Crystal	Symmetry	Functional	Absorption of a small sphere in water (400 to 700 nm) [μm²/μm³]	Absorption of a small sphere in water (700 to 1350 nm) [μm²/μm³]
YAu2Ga2	I4/mmm	DFT (r2SCAN)	17	6.5
ZrNi4B4 (zirconium nickel boride)	P42/nmc	DFT (r2SCAN)	18	5.8